- Nb₃VTe₆ [P6₃22]: r2SCAN+rVV10 fractional change in magnetic moment per fractional change in volume 1.28, bulk modulus of elasticity 65.1 GPa
- AgZnPS4 [I-4]: r²SCAN DOS effective mass m_d* of the conduction band 4.5 m_0, N_c at 300 K 2.4e+20 cm^-3, gap to the next-higher conduction band 0.50 eV, hole effective mass 1.1 m_0, hole DOS effective mass 2.1 m_0, 300 K effective density of valence-band states N_V 7.8e+19 cm^-3
- GdScO3 [Pnma], +3% uniaxial strain along [100], other dimensions held: SevenNet-l3i5 (machine-learned potential) elastic strain energy 10.22 meV per atom, uniaxial stress (tension positive) 8.329 GPa
- SrRuO3 [C2221]: r²SCAN mean atoms-in-molecules (AIM) charge on Sr 1.66 e, mean atoms-in-molecules (AIM) charge on Ru 1.75 e, mean atoms-in-molecules (AIM) charge on O -1.14 e
- Zr₈TeSe₂S [P2/m], superlattice, 2/2 stacking: SevenNet-0 (machine-learned potential) mean atomic volume 22.2 Å³/atom
- Y3Mg3AgAl2 [P-62m]: r²SCAN C11 104 GPa, C12 32.0 GPa, C13 47.3 GPa, C33 91.6 GPa, C44 58.7 GPa
- ordered Mg₀.₄Zn₀.₆Te [I4̄m2], under uniaxial strain of +0.75% in the [110] direction: r²SCAN lowest zone-center optical phonon frequency (negative if imaginary) 35.04 cm-1, ε_∞ (isotropic average) 6.546, mean long-wavelength refractive index 2.559
- Zr₁₀AuBi₆ [P3̄1m]: r²SCAN Zr–Au nearest-neighbor distance 2.79 Å, shortest Zr–Zr bond length 2.97 Å, Zr–Bi nearest-neighbor distance 2.99 Å
- Pd6InAs [P4/mmm]: r²SCAN R(450 nm) 66 %, R(550 nm) 66 %, R(633 nm) 66 %, R(650 nm) 65 %
- Sc₂Mg₂Ni₃ [R3̄m]: r²SCAN product of resistivity and electron mean free path along the least favourable axis 18.0 ×10⁻¹⁶ Ω m²
- Cs₄ON₁₀ [C2], (221̄) facet: r2SCAN+rVV10 (remark: perhaps lowered by a distortion) specific surface energy 0.27 J/m²
- rutile-type ruthenium(IV) oxide: r²SCAN elastic compliance sum S11 + S12 at 0 K 2.59 1/TPa, S13 at 0 K -0.96 1/TPa, S33 at 0 K 2.65 1/TPa
- LaTiGe [I4/mmm]: r²SCAN Ti–Ge nearest-neighbor distance 2.78 Å, La–Ge nearest-neighbor distance 3.13 Å
- Ti₅Cu₃Ga₂ [P3m1]: GGA-PBEsol mean atomic volume 14.9 Å³/atom
- Ni3Pt [I4/mmm]: r2SCAN with spin–orbit coupling magnetocrystalline anisotropy coefficient 3.22 MJ/m³, E_MAE 0.32 meV per magnetic atom, magnetocrystalline anisotropy field μ₀H_A 12 T, magnetic hardness parameter κ 2.96, theoretical (BH)_max 92 kJ/m³, μ₀M_spin 0.68 T [experimental value: Ni0.75Pt0.25 (alloy): saturation moment per atom 0.44 μB]
- AgHg₂AlTe₄ [I4̄2m], at a temperature of 300 K: r2SCAN+rVV10 lattice thermal conductivity κ_L of an individual 100 nm crystallite along the a axis 0.47 W/mK, b-axis lattice thermal conductivity of a single 100 nm grain 0.47 W/mK, lattice thermal conductivity along the c axis within a single 100 nm grain 0.32 W/mK
- HfTi₃Bi [C2/m]: r²SCAN shortest Ti–Ti bond length 2.77 Å, Hf–Ti nearest-neighbor distance 2.88 Å, Ti–Bi nearest-neighbor distance 2.90 Å
- Y3NiZn [Fmmm]: r²SCAN mean atomic volume 23.2 Å³/atom
- LaScSb [P4/nmm]: r2SCAN+rVV10 unsigned on-site spin magnetic moment (La, w/ SOC) 0.21 Bohr magnetons, unsigned on-site spin magnetic moment (Sc, w/ SOC) 0.29 Bohr magnetons, total spin moment (SOC included) 0.97 μB per formula unit
- BaYGaS4 [P21/m], electrons: r2SCAN with spin–orbit coupling S at carrier concentration 1e+18 cm⁻³ and T = 300 K -441 μV K⁻¹, S at carrier concentration 1e+19 cm⁻³ and T = 300 K -248 μV K⁻¹, S at carrier concentration 1e+20 cm⁻³ and T = 300 K -88 μV K⁻¹, S at carrier concentration 1e+21 cm⁻³ and T = 300 K -19 μV K⁻¹
- La₂YNi₂ [Cmmm]: r²SCAN (remark: metallic, and in good metals electrons carry most of the heat) Wiedemann–Franz electronic thermal conductivity at 300 K 12 W/mK, bulk/shear modulus ratio 3.74, longitudinal wave speed c_L 3.36 km s⁻¹, transverse elastic wave velocity v_t 1.49 km s⁻¹, average acoustic velocity 1.68 km s⁻¹, T_Debye 171 K, minimum lattice thermal conductivity 0.41 W/mK
- C7H10CuN2O6 [P-1]: r2SCAN+rVV10 VB1–VB2 splitting in the spin channel of the VBM 0.00 eV
- Li₄Al₃Ge₃O₁₂Cl sodalite: r²SCAN shear modulus G 30.2 GPa, Young's modulus 76.5 GPa, negative ratio of transverse to axial strain 0.27, theoretical density 2.90 g cm⁻³, bulk modulus of elasticity 55.0 GPa, universal elastic anisotropy (A_U) 0.68
- zinc telluride [F4̄3m], complex formed by a vacant tellurium site and tellurium-site chlorine: r²SCAN (remark: Cl_Te–v_Te(0) can rearrange into a lower defect; the host may rearrange around Cl_Te–v_Te(0); the host may rearrange around Cl_Te–v_Te(-1)) metastable (0/-) CTL above the VBM 0.75 eV